Calculated properties

Pd (111)/single-layer ZrSe3 contact by r2SCAN+rVV10 (remark: the sheet didn't stay whole) → unrelaxed interfacial cleavage energy 1.78 J/m^2, interface distance d 2.24 Å, WF of the contact 5.36 eV, VL shift on addition of the two-dimensional layer -0.370 eV
Os (10-10)/single-layer BiOBr contact by r2SCAN+rVV10 → unrelaxed interfacial cleavage energy 0.624 J/m^2, interface distance d 2.656 Å, WF of the contact 5.207 eV, VL shift on addition of the two-dimensional layer -0.760 eV
Ag (111)/single-layer HfSe2 contact by r2SCAN+rVV10 → unrelaxed interfacial cleavage energy 0.727 J/m^2, interface distance d 2.67 Å, WF of the contact 4.53 eV, VL shift on addition of the two-dimensional layer 0.281 eV
Al (110)/single-layer WSe2 contact by r2SCAN+rVV10 → unrelaxed interfacial cleavage energy 0.443 J/m^2, interface distance d 2.87 Å, WF of the contact 4.06 eV
monolayer GaTe on NiSi2(111) by r2SCAN+rVV10 → unrelaxed interfacial cleavage energy 0.295 J/m^2, interface distance d 3.289 Å, WF of the contact 4.787 eV, VL shift on addition of the two-dimensional layer -0.343 eV